Within GGA-PBEsol, Cr1 Fe1 Pt2 (P4/mmm) is found to have a unit-cell volume (Z = 1) of 53.83 Å³ and a volume per atom of 13.46 Å³.